| Compound | Space group | Theory | Hole mass (harmonic mean over directions) [m_e] |
|---|---|---|---|
| trigonal Al1 Ga4 In1 N6 | No. 156 | PBE | 0.574 |